DFT results

compound, space group, theory, result
GaBiO₃, R3c, MACE-MPA-0 (machine-learned potential), cell volume V (hexagonal axes) 379.2 Å³; number of atoms in the cell 30; volume per atom 12.64 Å³
CuV₃, Cmmm, DFT-r2SCAN, conventional cell volume 102.1 Å³; number of atoms in the cell 8
GaB₃As₃Sb, Cm, PET-OMat-S (machine-learned potential), cell volume V 276.7 Å³; number of formula units Z 2
K4NiSb2S8, P-1, r²SCAN+rVV10, unit-cell volume (Z = 1) 411.8 Å³
Y₄N₂STe₂, C2/m, PET-MAD-S 1.6 (machine-learned potential), volume of the conventional unit cell (Z = 2) 436.3 Å³
Zr₂C, P3̄1m, DFT-r2SCAN, cell volume (Z = 3) 153.2 Å³
MgZnCd5Te7, Cm, PET-OMat-S (machine-learned potential), unit-cell volume 981.2 Å³; number of atoms in the cell 28
InGa2Al3P5N, Cm, DFT-PBEsol, cell volume 459.9 Å³; number of formula units Z 2
Hg₂ZnAgMg₂, C2/m, DFT-PBEsol, cell volume V 234.4 Å³; number of atoms in the cell 12; volume per atom 19.54 Å³
wurtzite GaAs, P6₃mc, AM05, volume of the conventional unit cell (Z = 2) 92.80 Å³; volume per atom 23.20 Å³
paraelectric SbSI, Pnma, optB86b-vdW, unit-cell volume (Z = 4) 356.9 Å³
AgIn2F7, R-3m, PET-OMAD-S (machine-learned potential), "volume of the unit cell (hexagonal axes, Z = 3) 399.8 Å³"
C₅H₁₃O₃P, P2₁/c, rVV10, volume of the conventional unit cell 777.3 Å³; number of formula units Z 4
CuAgGa2Br8, C2, DFT-r2SCAN, volume of the unit cell 764.0 Å³; number of atoms in the cell 24
MgSc₂CSn, P4/mmm, WC, conventional cell volume 88.43 Å³; number of atoms in the cell 5
Mo₄Se₃Te₅, Cm, r²SCAN+rVV10, volume of the unit cell 576.0 Å³; number of formula units Z 2
ScZrO, P4/nmm, DFT-PBEsol, volume of the conventional unit cell 88.59 Å³; number of atoms in the cell 6
ZnCsSbCl₆, P312, DFT-r2SCAN, unit-cell volume (Z = 1) 303.4 Å³
CrTaCN, R3m, SevenNet-l3i5 (machine-learned potential), unit cell volume (hexagonal axes) 121.0 Å³; number of atoms in the cell 12
TaSmN₂, P6₃/mmc, DFT-r2SCAN, conventional cell volume 101.0 Å³; number of atoms in the cell 8; volume per atom 12.62 Å³
Sr5O2(AsO4)2, P4212, DFT-HSE06, cell volume V (34 atoms) 576.0 Å³
Au2CdSnS3Te, Cm, PET-MAD-S 1.6 (machine-learned potential), unit cell volume (16 atoms) 418.4 Å³
MgHgSe₂, R3m, DFT-PBEsol, volume of the conventional unit cell (hexagonal axes) 330.5 Å³; number of formula units Z 3
IO3, C2/m, r²SCAN+D3, unit cell volume 447.0 Å³; number of atoms in the cell 32; volume per atom 13.97 Å³